Computed values

Q: What does r²SCAN+rVV10 give for monoclinic Pu(SO$_4$)(TeO$_3$) (P2$_1$/c, No. 14)?
A: The energy above hull (E$_{hull}$) is 0.0 meV/atom, the atomisation energy per atom is 4.97 eV/atom, the ρ is 6.59 g/cc and the formation energy with SOC is -2.055 eV/atom.

Q: What does hybrid DFT (HSE06) give for tetragonal cesium copper gold iodide Cs$_2$CuAuI$_6$ (I4/mmm, No. 139)?
A: The computed minimum direct band gap is 1.08 eV, the computed band gap with SOC is 1.01 eV and the computed SOC-corrected minimum direct gap is 1.05 eV.

Task: estimate the DFT (r2SCAN) result for ScNi2Sn (P63/mmc).
Answer: C$_{11}$ 237 GPa, C$_{12}$ 108 GPa, C$_{13}$ 81.8 GPa, C$_{33}$ 184 GPa and C$_{44}$ 52.1 GPa

Q: What does r²SCAN+rVV10 and r²SCAN give for rhombohedral ordered GeSe$_{0.5}$S$_{0.5}$ (R3m, No. 160)?
A: The α$_e$ is 0.380, the electron polaron binding energy E$_p$ is 12 meV, the m*$_{pol}$ (electron) is 0.36 m₀, the Fröhlich electron-phonon coupling parameter for holes is 0.578, the hole-polaron binding energy E$_b$ is 18 meV and the h⁺ polaron eff. mass is 0.58 m₀.

Q: What does HSEsol give for HfZrRu2N4 (P3m1)?
A: The computed band-gap energy is 0.00 eV.

Q: What does DFT (r2SCAN) give for Ba2ZnB2S6 (C2/m)?
A: The average Bader charge of Ba is 1.53 e, the average Bader charge of Zn is 1.03 e, the average Bader charge of B is 1.76 e and the average Bader charge of S is -1.27 e.

Task: estimate the r²SCAN+rVV10 result for K2Pu3S6 (C2/m).
Answer: total spin magnetization with SOC 13.55 μB per formula unit

Q: What does DFT (r2SCAN) give for orthorhombic erbium thallium sulfide Er$_3$TlS (Pnma, No. 62) (remark: 4f moments left out; the magnetic order is undecided)?
A: The highest magnetic moment on any atom is 0.08 Bohr magnetons, the μ_0M_s is 0.07 T and the absolute DOS spin polarization at E$_F$ is 6 %.